Calculated properties

| formula | symmetry | method | result |
|---|---|---|---|
| MgSn<sub>2</sub>Sb<sub>2</sub> | P1, triclinic | r2SCAN+rVV10 | volume of the conventional unit cell 345.5 Å³; number of atoms in the cell 10 |
| Nb<sub>5</sub>Co<sub>4</sub>Ge | C2/m, monoclinic | r2SCAN | unit cell volume 2024 Å³; number of atoms in the cell 140; volume per atom 14.46 Å³ |
| Rb3NaNi2F8 | P-3m1 | PBE+U | unit cell volume (14 atoms) 255.6 Å³; volume per atom 18.26 Å³ |
| BaAu2 | Pnma | PBE | volume of the conventional unit cell 362.4 Å³; number of atoms in the cell 12; volume per atom 30.20 Å³ |
| NbNi2In | P4/mmm | PBEsol | unit cell volume (4 atoms) 59.12 Å³ |
| Li<sub>3</sub>AgRe<sub>4</sub>O<sub>8</sub>F<sub>16</sub> | P1, triclinic | r2SCAN+rVV10 | volume of the unit cell (64 atoms) 818.6 Å³ |
| Ti<sub>2</sub>NbN<sub>3</sub> | Fmmm, orthorhombic | vdW-DF-cx | unit cell volume 237.2 Å³; number of atoms in the cell 24 |
| Fr<sub>2</sub>NpO<sub>3</sub> | Cmc2<sub>1</sub>, orthorhombic | r2SCAN+rVV10 | unit cell volume (Z = 4) 585.8 Å³ |
| titanium dioxide (TiO<sub>2</sub>) | Fd-3m, cubic | r2SCAN | unit-cell volume (Z = 8) 581.3 Å³ |
| YAsS | Pnma | r2SCAN | cell volume 253.6 Å³; number of formula units Z 4; volume per atom 21.13 Å³ |
| Be<sub>3</sub>ZnTe<sub>2</sub>S<sub>2</sub> | Cmm2, orthorhombic | optPBE-vdW | volume of the conventional unit cell (Z = 2) 322.3 Å³ |
| Be<sub>4</sub>ThN<sub>4</sub> | I4/mcm, tetragonal | SCAN | cell volume 335.5 Å³; number of atoms in the cell 36; volume per atom 9.320 Å³ |